PbSnWO6 [P-31c] by HSE06 → computed direct gap E_g^dir 2.48 eV, computed band gap including spin-orbit coupling 2.44 eV, computed min. direct gap (incl. SOC) 2.44 eV
Ba5In2As6 [Pbam] by HSE06 → computed direct gap E_g^dir 0.58 eV, computed band gap including spin-orbit coupling 0.56 eV, computed min. direct gap (incl. SOC) 0.56 eV
C7H7Br [P21] by HSE06 → computed direct gap E_g^dir 4.62 eV, computed band gap including spin-orbit coupling 4.32 eV
DyBiO4 [I41/a] by HSE06 (remark: 4f levels left out) → computed direct gap E_g^dir 2.67 eV